DFT results

Ba3Mn2IrO9 [R-3m], (10-11) surface, ending in half a plane of BaO over Ba by r²SCAN → calculated gap at face 0.00 eV
Cu2O(111) (Pn-3m) covered by Cu2HgSiS4(110) (Pmn21) by r²SCAN+rVV10 with HSE06 band edges → valence offset (film less substrate) -0.18 eV, conduction offset (film less substrate) -0.49 eV
TiTaCo [Fddd] by r²SCAN → formation energy -0.15 eV/atom
K3Gd(BO3)2 [Pnnm] by r²SCAN → magnetisation 0.45 T